DFT results

formula & space group & theory & result \\
\hline
Ba3Bi2PuO9 & P-3m1, No. 164 & r2SCAN & distance to the next valence band of its spin 0.67 eV \\
Ba2PdCmO6 & Fm-3m, No. 225 & r2SCAN & theoretical band gap 0.00 eV \\